## Fe4Ni5 (space group P4/mmm), double counting: fixed, bands: r2scan, kelvin: 600, wavelength: 5000
r2SCAN+DMFT at 600 K with a fixed double counting results
PM-phase bandgap Eg in the DMFT calculation of optical spectra: 0.0 eV
R(5000 nm) from DMFT: 87 %
DMFT absorption coefficient at 5000 nm: 35.0 per μm
∫σ_DMFT(ω)dω/∫σ_band(ω)dω for ħω below 0.5 eV: 56 %
α_sol (flat surface, DMFT): 28.4 %
light transmittance τv (metal film, thickness 10 nm, DMFT): 22 %